Computed values

Task: estimate the DFT-r2SCAN result for TiAlO3 (Pnma) (+3% uniaxial strain along [010], other dimensions held).
Answer: mean distance to the nearest neighbour 1.927 Å, shortest distance from Ti to its first shell of neighbours 2.046 Å and longest distance from Ti to its first shell of neighbours 2.263 Å